DFT results

formula  space group  functional  plasma frequency ωp [eV]  vF,rms [×10⁵ m/s]  resistivity–mean free path product (ρλ) [×10⁻¹⁶ Ω m²]  transport spin polarization [%]
Ca4Ag3F12  Im-3, #204  DFT (r2SCAN)  0.22  0.15  169  -100